Computed values

When SnTeY2 [P4/mmm, no. 123] is calculated with r2SCAN+rVV10, the average QTAIM atomic volume of Y is 17.3 Å³, the average QTAIM atomic volume of Sn is 42.7 Å³ and the average QTAIM atomic volume of Te is 40.5 Å³.
We ran r2SCAN+SOC on C8H16Mn3N6O16 [P-1, no. 2] and found that its MAE/V is 0.030 MJ/m³, its magnetic anisotropy energy (MAE) is 0.029 meV per magnetic atom and its spin magnetization μ₀M is 0.12 T.
We ran HSE on Pd3PtSn4 [Pm, no. 6] and found that its average DOS within approximately ±0.2 eV of the Fermi level is 0.222 states/eV per atom.
We ran r²SCAN on Al3CaZn [I4mm, no. 107] and found that its Vzz(Ca) is 1.12 ×10²¹ V/m², its asymmetry parameter of the electric field gradient at Ca is 0.00, its magnitude of CQ(Ca) is 1.11 MHz, its frequency of the uppermost Ca NQR line is 0.238 MHz, its Vzz(Zn) is -2.92 ×10²¹ V/m² and its asymmetry parameter of the electric field gradient at Zn is 0.00.
We ran r²SCAN on CPtZr3 [Imma, no. 74] and found that its resistivity–mean free path product along the worst axis is 32.5 ×10⁻¹⁶ Ω m².
We ran PBEsol+DMFT on rhombohedral perovskite CuLaO3 (biaxially strained by -1.5% in the (10-10) plane, cell otherwise fixed) and found that its largest screened d-shell local moment in the paramagnetic phase is 0.109 μB, its instantaneous d-shell moment (maximum over sites) is 0.942 μB and its mass enhancement m*/m is 1.302.
When Ce2Cl2Si [R-3m, no. 166] is calculated with r2SCAN+rVV10, the hull distance is 19 meV per atom, the cohesive energy is 5.01 eV/atom and the calculated density is 4.27 g/cm3.
When Ce3Cs4LaS8 [R-3m, no. 166] is calculated with r2SCAN+rVV10, the hull distance is 3 meV per atom, the cohesive energy is 4.96 eV/atom and the calculated density is 4.41 g/cm3.